Calculated properties

We ran DFT-r2SCAN on a vacancy of Zn next to a vacancy of Zn in zinc-blende ZnSe [F-43m] (remark: v_Zn–v_Zn can rearrange into a lower defect) and found that its binding energy (isolated defects minus complex) for V_Zn^{-1} + V_Zn^{-1} -> (V_Zn-V_Zn)^{-2} is 0.20 eV, its binding energy (isolated defects minus complex) for V_Zn^{-2} + V_Zn^{-1} -> (V_Zn-V_Zn)^{-3} is -0.32 eV and its binding energy (isolated defects minus complex) for V_Zn^{-2} + V_Zn^{-2} -> (V_Zn-V_Zn)^{-4} is -1.70 eV.
We ran DFT-r2SCAN on a defect pair of a C dopant on a N site and a S dopant on a N site (C_N–S_N) in w-aluminum nitride and found that its binding energy (isolated defects minus complex) for C_N^{+1} + S_N^{+1} -> (C_N-S_N)^{+2} is -0.23 eV, its binding energy (isolated defects minus complex) for C_N^{0} + S_N^{+1} -> (C_N-S_N)^{+1} is 0.23 eV and its binding energy (isolated defects minus complex) for C_N^{-1} + S_N^{+1} -> (C_N-S_N)^{0} is 0.59 eV.
We ran DFT-r2SCAN on a defect pair of a Ca dopant on a Zr site and a vacancy on the O sublattice (Ca_Zr–V_O) in monoclinic zirconium oxide and found that its binding energy (isolated defects minus complex) for Ca_Zr^{-2} + V_O^{+2} -> (Ca_Zr-V_O)^{0} is 1.45 eV, its binding energy (isolated defects minus complex) for Ca_Zr^{-2} + V_O^{+1} -> (Ca_Zr-V_O)^{-1} is 0.88 eV and its binding energy (isolated defects minus complex) for Ca_Zr^{-2} + V_O^{0} -> (Ca_Zr-V_O)^{-2} is 0.11 eV.
We ran DFT-HSE06 on Mg on Zn's site next to W on In's site in InGaZnO4 [P2/m] (an ordered alloy) (remark: Mg_Zn–W_In(+3) may not be converged; W_In(+3) may not be converged) and found that its binding energy (isolated defects minus complex) for Fermi level at the valence band maximum is 0.03 eV and its binding energy (isolated defects minus complex) for Fermi level in the middle of the gap is 0.03 eV.